Computed values

F2 Fe1 O3 W1 (Cmcm) | r2SCAN+U | elastic constant (C44) 90.4 GPa | elastic constant (C55) 39.5 GPa | elastic constant (C66) 38.0 GPa
Cl4 Dy1 H2 Tm1 (P-6m2) | r2SCAN+rVV10 | volume 18.9 Å³/atom